Simulation summary

Calculations on WTiN3 (space group Pnma) with DFT-r2SCAN yield a density of 9.83 g/cm³, a cohesive energy of 6.34 eV/atom and a states at Fermi level of 0.26 per eV per atom.

Calculations on glassy Ta-Ga-Bi-O (cation ratio Ta:Ga:Bi = 69:26:5) with r2SCAN+rVV10 (remark: a learned potential made the glass) yield a density of 7.15 g/cm³.